Computed values

r²SCAN predicts that Sn5As4S [I4/mmm, #139] has a C11 of 120 GPa, a C12 of 58.3 GPa, a C13 of 31.1 GPa, a C33 of 135 GPa, a C44 of 25.3 GPa and a C66 of 57.2 GPa.